| Crystal | Space group | Theory | Result |
|---|---|---|---|
| orthorhombic Nb3MnIr4 | #51 | r2SCAN | energy above hull 30 meV/atom; cohesive energy 6.92 eV/atom; states at Fermi level 0.63 per eV per atom; unenhanced Sommerfeld coefficient 11.92 mJ/(mol K²); density 14.84 g/cm³; formation energy with spin-orbit coupling -0.536 eV/atom |
| orthorhombic Ba2La4CuPtO10 | #65 | r2SCAN | vibrational entropy (50 K) 49 J/(mol K); vibrational entropy (100 K) 158 J/(mol K); vibrational entropy (200 K) 351 J/(mol K); vibrational entropy (298 K) 497 J/(mol K); vibrational entropy (600 K) 785 J/(mol K); vibrational entropy (1000 K) 1008 J/(mol K) |
| orthorhombic CaMg3O4 | #65 | PBEsol | lowest optical phonon at the zone centre (negative if imaginary) 205.4 cm⁻¹; mean linear thermal expansion coefficient at 300 K 12.15 10⁻⁶/K; mean Grüneisen parameter at 300 K 1.699; heat capacity at constant pressure at 300 K 159.36 J/(mol K); entropy at 298.15 K 128.72 J/(mol K) |
| tetragonal CaHf(AsO4)2 | #119 | r2SCAN | isochoric heat capacity (50 K) 29 J/(mol K); isochoric heat capacity (100 K) 90 J/(mol K); isochoric heat capacity (200 K) 173 J/(mol K); isochoric heat capacity (298 K) 216 J/(mol K); isochoric heat capacity (600 K) 270 J/(mol K); isochoric heat capacity (1000 K) 288 J/(mol K) |
| orthorhombic Mg2Ag7In2 | #44 | r2SCAN | energy above hull 57 meV/atom; cohesive energy 2.64 eV/atom; states at Fermi level 0.27 per eV per atom; unenhanced Sommerfeld coefficient 7.0 mJ/(mol K²); density 8.18 g/cm³ |
| tetragonal Sc2Ga8Al | #123 | r2SCAN | energy above hull 62 meV/atom; cohesive energy 3.43 eV/atom; states at Fermi level 0.29 per eV per atom; unenhanced Sommerfeld coefficient 7.6 mJ/(mol K²); density 5.80 g/cm³ |
| hexagonal Pt3AuB | #189 | r2SCAN, harmonic, at constant volume | harmonic heat capacity at 298 K by r2SCAN 113.5 J/(mol K) |
| Ni3Sn2 with 2/8 of the Sn sublattice occupied by Pb | - | r2SCAN | volume change on forming from the elements -14.28 %; heat of formation -0.1703 eV/atom; energy above competing phases 0.0290 eV/atom |
| orthorhombic Ti3NbGe2 | #25 | PET-MAD, harmonic, at constant volume, on a structure that the potential relaxed and DFT didn't | harmonic heat capacity at 298 K by a learned potential 137.4 J/(mol K) |
| hexagonal Zr2Co3Cu | #194 | r2SCAN | energy above hull 61 meV/atom; cohesive energy 5.10 eV/atom; states at Fermi level 1.01 per eV per atom; unenhanced Sommerfeld coefficient 14.22 mJ/(mol K²); density 8.19 g/cm³ |
| γ-Cu5Zn8 | - | r2SCAN | energy above hull 0.0 meV/atom; cohesive energy 2.53 eV/atom; states at Fermi level 0.15 per eV per atom; unenhanced Sommerfeld coefficient 4.5 mJ/(mol K²); density 8.37 g/cm³ |
| rhombohedral K6SnBr8 | #148 | r2SCAN+rVV10 | isochoric heat capacity (50 K) 222 J/(mol K); isochoric heat capacity (100 K) 322 J/(mol K); isochoric heat capacity (200 K) 360 J/(mol K); isochoric heat capacity (298 K) 368 J/(mol K); isochoric heat capacity (600 K) 372 J/(mol K); isochoric heat capacity (1000 K) 374 J/(mol K) |
| monoclinic Ru2Ir3 | #11 | r2SCAN | energy above hull 29 meV/atom; cohesive energy 6.81 eV/atom; states at Fermi level 0.97 per eV per atom; unenhanced Sommerfeld coefficient 11.40 mJ/(mol K²); density 18.57 g/cm³; formation energy with spin-orbit coupling -0.023 eV/atom |
| monoclinic NaSrCrF6 | #14 | r2SCAN+U | vibrational entropy (50 K) 24.3 J/(mol K); vibrational entropy (100 K) 72.9 J/(mol K); vibrational entropy (200 K) 164.7 J/(mol K); vibrational entropy (298 K) 235.8 J/(mol K); vibrational entropy (600 K) 378.9 J/(mol K); vibrational entropy (1000 K) 490.5 J/(mol K) |
| monoclinic Y2Pt2Ga3 | #12 | r2SCAN | energy above hull 93 meV/atom; cohesive energy 5.02 eV/atom; states at Fermi level 0.56 per eV per atom; unenhanced Sommerfeld coefficient 9.24 mJ/(mol K²); density 9.72 g/cm³; formation energy with spin-orbit coupling -0.992 eV/atom |
| Zr2PdSb3 | P-4m2 | PBEsol+DMFT | electronic heat capacity coefficient γ 7.458 mJ/(mol K²) |